DFT results

| Compound | Space group | Theory | Result |
|---|---|---|---|
| Ca3Ti2O7 | Imm2 | DFT-r2SCAN | electron Frohlich coupling 3.04; electron polaron binding 248 meV; hole Frohlich coupling 3.31; hole polaron binding 269 meV |
| Ba₃In₂O₅Se | P4/mmm | DFT-r2SCAN | electron Frohlich coupling 1.77; electron polaron binding 61 meV; electron polaron mass 0.31 m_e; hole Frohlich coupling 5.52; mean longitudinal polar phonon 34 meV |